Calculated properties

| compound | space group | theory | remark | heat of formation [eV atom⁻¹] |
|---|---|---|---|---|
| tetragonal Hf₂MnRu | P4/mmm, tetragonal | DFT (r2SCAN) | - | -0.42 |
| cubic PbCd₆O₈ | Fm3̄m, cubic | DFT (r2SCAN) | - | -1.19 |
| tetragonal CrMn₂GeC | I4/mcm, tetragonal | DFT (r2SCAN) | - | -0.05 |
| tetragonal ScZrAu₆ | P4/mmm, tetragonal | optB86b-vdW | doubtful: it includes the strain energy of another functional's geometry | -0.38 |
| Fe6BC | Pmc21 | DFT (r2SCAN) | - | 0.01 |
| GaBiO4 | Cmmm | DFT-PBEsol | - | -1.30 |
| orthorhombic SrTaS₃ | Pnma, orthorhombic | DFT-PBEsol | - | -1.48 |
| rhombohedral RbBe₂RhF₈ | R3̄m, rhombohedral | DFT (r2SCAN) | - | -2.81 |